First-principles data

NaMnHfS4 (Cm, #8)
functional: DFT (r2SCAN)
Mn magnetic moment: 3.76 Bohr magnetons
Hf magnetic moment: 0.04 Bohr magnetons

GaCr(BO3)2 (R-3, #148)
functional: r2SCAN+U
volume per atom: 8.6 Å³/atom

cubic sodium tetraselenoantimonate (I-43m, #217)
functional: r2SCAN+rVV10
EFG asymmetry parameter η at the Se site: 0.00

LiMg2Fe3O4(BO3)2 (Pbam, #55)
functional: r2SCAN+U
crystal density: 3.94 g/cc
formation energy ΔEcp relative to the most competing phases: 17 meV per atom